Crystal	Space group	Functional	Volume of the unit cell [Å³]	Number of formula units Z
Be₂SiS₄	Pmn2₁, No. 31	DFT-r2SCAN	242.1	2